Within r²SCAN, the Fe-Ni-Al compound Fe₂Ni₅Al in I4/mmm is found to have a cell volume (16 atoms) of 177.0 Å³.

Within r²SCAN, RbSc₁₅O₄ (rubidium scandium oxide) in P6₃/mmc is found to have a cell volume of 797.2 Å³, a number of atoms in the cell of 40 and a volume per atom of 19.93 Å³.